Q: What does HSE06 + SOC give for hole carriers in Ba3 Hf2 Se7 (space group I4/mmm, no. 139)?
A: The S (300 K, doping 1e+18 cm⁻³) is 499 μV K⁻¹, the S (300 K, doping 1e+19 cm⁻³) is 303 μV K⁻¹, the S (300 K, doping 1e+20 cm⁻³) is 126 μV K⁻¹ and the S (300 K, doping 1e+21 cm⁻³) is 91 μV K⁻¹.